Simulation summary

## HfZrGa2 [I41md]
PBEsol results
unit cell volume: 294.3 Å³
number of atoms in the cell: 16

## Al3PAs2 [Imm2]
PBE results
unit cell volume (12 atoms): 271.8 Å³

## YIn3Sc2N6 [P3m1, no. 156]
MACE-MPA-0 (machine-learned potential) results
volume of the unit cell (12 atoms): 153.9 Å³
volume per atom: 12.82 Å³

## Zr3Pt2NiGe3 [P3m1]
r2SCAN+SOC results
unit cell volume: 167.9 Å³
number of atoms in the cell: 9

## GaSb2O4Br [P4/mmm]
vdW-DF results
unit cell volume (8 atoms): 133.0 Å³

## Ga4InAu3Sr2 [P-4m2, no. 115]
r2SCAN results
unit cell volume: 219.0 Å³
number of atoms in the cell: 10

## GaAg2BaGe [I4mm, no. 107]
LDA results
cell volume (Z = 2): 217.1 Å³

## La2AsTe [R3m, no. 160]
SevenNet-0 (machine-learned potential) results
volume of the conventional unit cell (hexagonal axes, 12 atoms): 390.1 Å³

## ThLi2As2 [P-3m1, no. 164]
HSE06 results
unit cell volume: 110.7 Å³
number of atoms in the cell: 5

## YAgS2 [P-3m1]
PET-OMAD-S+D3(BJ) (machine-learned potential) results
unit-cell volume: 78.76 Å³
number of formula units Z: 1

## Ga4Se3S [P3m1]
PBE+D3(BJ) results
unit-cell volume: 191.1 Å³
number of formula units Z: 1

## chalcopyrite magnesium silicon arsenide
optB86b-vdW results
cell volume V (Z = 4): 380.2 Å³